Computed values

formula  symmetry  functional  result
Al$_{6}$Sr$_{5}$  No. 187  r2SCAN  reflectance dip wavelength 390 nm; reflectivity at the dip wavelength 47 %
Cl$_{11}$La$_{6}$Pt  No. 12  r2SCAN+rVV10 shifted to the HSE06 gap  RI at 589 nm (23° from the c axis) 1.87; refractive index for 589 nm light polarised at an angle of 27° to the a-axis 1.90; refractive index n$_{b}$ at 589 nm 2.67
Co$_{2}$Ge$_{7}$Y$_{3}$  No. 65  r2SCAN  4p orbital population per Ge atom (occupied states) 2.7; normalized first moment of the occupied Ge 4p projected density of states about E$_{F}$ -3.40 eV
GeMnO$_{4}$  No. 65  r2SCAN+U  calculated E$_{g}$^dir 1.01 eV